Simulation summary

At the DFT-PBEsol level, Sr4BaO5 (No. 12) shows a volume of the conventional unit cell of 353.1 Å³, a number of formula units Z of 2 and a volume per atom of 17.66 Å³. At the r²SCAN+rVV10 level, C4H8BrNO2 (No. 19) shows a unit cell volume (64 atoms) of 620.8 Å³. According to PET-OMAD-S (machine-learned potential), Mg3SeS2 (Cmcm) has a cell volume V of 442.3 Å³ and a number of formula units Z of 4. At the DFT-r2SCAN level, rhombohedral LaOF shows a unit-cell volume (hexagonal axes) of 287.1 Å³ and a number of atoms in the cell of 18. At the DFT-r2SCAN level, In3PSb2 (No. 156) shows a unit cell volume (6 atoms) of 191.7 Å³. According to DFT-r2SCAN, Ti24Zn11CaO60 (No. 44) has a unit cell volume of 2563 Å³, a number of formula units Z of 2 and a volume per atom of 13.35 Å³. According to rSCAN, WN (No. 194) has a cell volume (4 atoms) of 39.95 Å³. According to DFT-r2SCAN, Nb3N (No. 182) has a volume of the conventional unit cell (8 atoms) of 120.1 Å³. According to r²SCAN+U, Pd3NiO4 (No. 69) has a unit cell volume of 388.5 Å³ and a number of atoms in the cell of 32. According to DFT-r2SCAN, Cu2Na (No. 227) has a unit cell volume of 368.0 Å³, a number of formula units Z of 8 and a volume per atom of 15.33 Å³. According to DFT-r2SCAN, InCuSb (No. 69) has a cell volume (Z = 8) of 501.1 Å³. At the DFT-PBEsol level, AlGa2La4 (No. 166) shows a unit-cell volume (hexagonal axes, Z = 3) of 586.2 Å³ and a volume per atom of 27.91 Å³. According to PET-MAD-S 1.6 (machine-learned potential), In2PSb (No. 115) has a unit cell volume (8 atoms) of 240.4 Å³. At the MACE-MPA-0+D3(BJ) (machine-learned potential) level, SnGeO4 (No. 113) shows a unit cell volume of 131.1 Å³ and a number of formula units Z of 2. According to DFT (LDA), Mg3HgZn2O6 (P1) has a volume of the conventional unit cell (12 atoms) of 149.2 Å³. At the r²SCAN+U level, clinopyroxene CoCaGe2O6 shows a volume of the unit cell (40 atoms) of 478.8 Å³. At the DFT-r2SCAN level, ZrHfGe (No. 189) shows a unit cell volume of 178.6 Å³, a number of formula units Z of 3 and a volume per atom of 19.84 Å³. At the rSCAN level, V2Si (No. 139) shows a unit cell volume of 77.33 Å³ and a number of atoms in the cell of 6. At the PET-MAD-S 1.6 (machine-learned potential) level, Zn3AgSc3Si2 (No. 189) shows a unit cell volume of 152.1 Å³ and a number of atoms in the cell of 9. According to DFT-r2SCAN, Bi4Ni5Mg4 (No. 160) has a unit cell volume (hexagonal axes, Z = 3) of 723.5 Å³. According to PBEsol, at 300 K with vibrations, on the crystal relaxed again in that, fluorapatite (Ca5P3O12F) has a unit-cell volume of 525.4 Å³, a number of atoms in the cell of 42 and a volume per atom of 12.51 Å³. According to r²SCAN-L, Ga2Ag2ScSr (No. 164) has a volume of the unit cell of 133.5 Å³ and a number of atoms in the cell of 6. At the vdW-DF2 level, Zr3Nb2MoN6 (P3m1) shows a conventional cell volume (Z = 1) of 144.4 Å³ and a volume per atom of 12.03 Å³. According to DFT-r2SCAN, fluorite-type LuH2 has a unit-cell volume of 124.4 Å³ and a number of atoms in the cell of 12.